Simulation summary

Task: estimate the r2SCAN+U result for MnNbF6 in P-1.
Answer: net spin moment 0.00 μB/atom

Task: estimate the r2SCAN+D4 result for YbB in Cmcm.
Answer: net spin moment 0.00 μB/atom

Q: What does DFT (r2SCAN) give for MoCo2Ni in I4/mmm?
A: The net spin moment is 0.00 μB/atom.

Task: estimate the r2SCAN+rVV10 result for KNa2CeCl8 in P2/m.
Answer: net spin moment 0.00 μB/atom

Task: estimate the vdW-DF-C09 result for Re2MoSe2Te4 in P3m1.
Answer: net spin moment 0.08 μB/atom

Task: estimate the DFT (r2SCAN) result for Zr6MnRu3Al2O2 in P4mm (remark: the magnetic order is undecided).
Answer: net spin moment 0.21 μB/atom

Task: estimate the r2SCAN+rVV10 result for Zn3NiS5 in Cm.
Answer: net spin moment 0.00 μB/atom

Q: What does DFT (r2SCAN) give for Sr4HgSi in P2_1/m?
A: The net spin moment is 0.00 μB/atom.

Q: What does r2SCAN+U give for SrFeP2O7 in P2_1/c?
A: The net spin moment is 0.00 μB/atom.

Q: What does DFT (r2SCAN) give for MgTi3N4 in R-3m?
A: The net spin moment is 0.00 μB/atom.

Task: estimate the r2SCAN+rVV10 result for Sr6Ca2YO9 in P-31m.
Answer: net spin moment 0.00 μB/atom

Task: estimate the HSE06+D3 result for KHgCdGaPo4 in I-4.
Answer: net spin moment 0.00 μB/atom

Task: estimate the DFT (r2SCAN) result for CaCo2SiP in I4mm.
Answer: net spin moment 0.00 μB/atom

Q: What does DFT (r2SCAN) give for Zr9O10 in Pnma?
A: The net spin moment is 0.00 μB/atom.

Q: What does DFT (r2SCAN) give for PuRuB2 in Pnma?
A: The net spin moment is 1.07 μB/atom.

Task: estimate the v2-sregTM result for the (001) surface of Np2Se5 in P42/nmc (15.5 Å film) (remark: doubtful: the k-mesh, or the interpolation on it, may be too coarse).
Answer: net spin moment 0.93 μB/atom